First-principles data

formula & space group & method & mean spins with what they induce (Ni) [μB] & mean spins with what they induce (Rh) [μB] \\
\hline
sodium nickel rhodium oxide Na4NiRhO6 & C2 & DFT-r2SCAN & 0.88 & 1.88 \\